Simulation summary

We ran r2SCAN+D3(BJ) on Ga incorporated on the Al sublattice in NaAlI4 [I-4, #82] (substituted fraction x = 1/8) (remark: doubtful: it relaxed to a cell whose proportions differ from the given one's by over 8%) and found that its substitution energy is 0.81 eV.

We ran PET-OMat-S (machine-learned potential) on HfZrIn [P4/nmm] (-2.4% biaxial strain in the (110) plane) and found that its volume is 22.6 A^3/atom.